Simulation summary

Formula & Space group & Functional & Wavelength of the reflectance dip [nm] & R at the reflectance dip [%] \\
\hline
Hf3NiRh2Ga2Al & Amm2 & DFT (r2SCAN) & 560 & 50 \\
Cu3Pd4O12 & Im-3 & DFT (r2SCAN) & 580 & 35 \\
Ti8C3ON4 & R-3m & DFT (r2SCAN) & 480 & 29 \\
AgGa2S4 & P-42m & DFT (r2SCAN) & 550 & 10 \\
Mo5B3 & I4/mcm & DFT (r2SCAN) & 460 & 46 \\
ThTe & Pm-3m & r²SCAN+rVV10 & 430 & 26 \\
MgHfAuIn & P4mm & DFT (r2SCAN) & 600 & 54 \\
Ca5Pt2Sn5 & C2/m & DFT (r2SCAN) & 620 & 38 \\